Calculated properties

At the r2SCAN+SOC level, TaTi2W2Mo (space group Amm2) shows a calculated band-gap energy of 0.00 eV.
According to HSE, InSb₂O₄Cl (space group #123) has a calculated band-gap energy of 1.89 eV.
At the an optimally tuned hybrid level, pyrite-type SiN₂ shows a calculated band-gap energy of 7.28 eV.
At the HSE level, SrHfF₆ (space group #166) (in the SrTiF₆ lattice) shows a calculated band-gap energy of 9.34 eV.
According to HSE, SrPtF6 (space group Fm-3m) (+4.5% biaxial strain in the (001) plane, other dimensions held) has a calculated band-gap energy of 4.73 eV.
According to HSE, Cd5OS4 (space group I-4m2) has a calculated band-gap energy of 1.74 eV.
At the HSE level, Rh₂AuIn (space group #225) shows a calculated band-gap energy of 0.00 eV.
At the LAK level, sulvanite copper niobium sulfide shows a calculated band-gap energy of 1.87 eV.
According to r²SCAN, La₅Sc₄Sn₄ (space group #87) has a calculated band-gap energy of 0.00 eV.
At the HSE level, Sr₃PbTe₄ (space group #221) shows a calculated band-gap energy of 1.84 eV.
At the r²SCAN level, MnTiTe₂ (space group #187) shows a calculated band-gap energy of 0.00 eV.
According to HSE, C₁₀H₂₁NO₇Zn (space group #2) has a calculated band-gap energy of 6.58 eV.